First-principles data

crystal, space group, functional, V/N [A^3/atom]
BaHOCl, P63mc, MACE-MPA-0 (machine-learned potential), 23